First-principles data

DFT (PBEsol) predicts that tungsten mononitride (WN) [Pnma] has an elastic Debye temperature of 585.0 K.
HSE06 hybrid DFT gives Sc$_2$SnN$_3$ [Immm] an elastic Debye temperature of 604.1 K.
r2SCAN meta-GGA predicts that CsBiS$_2$ [R3m] has an elastic Debye temperature of 208.2 K.
DFT (PBEsol) predicts that LuLiSTe [R$\bar{3}$m] has an elastic Debye temperature of 210.2 K.
r2SCAN meta-GGA predicts that Cd$_3$Al$_2$GaBi$_3$Te$_3$ [Cm] has an elastic Debye temperature of 184.7 K.
HSE06 hybrid DFT predicts that silver selenide (Ag$_2$Se) [Cmcm] has an elastic Debye temperature of 121.4 K. As measured, Ag2Se (P212121) has a Debye temperature of 141 K (298 K).
DFT (PBEsol) predicts that Na3InI3Cl3 [P1] has an elastic Debye temperature of 146.4 K.
DFT (PBEsol) predicts that Nb2Re3 [C2/m] has an elastic Debye temperature of 381.4 K.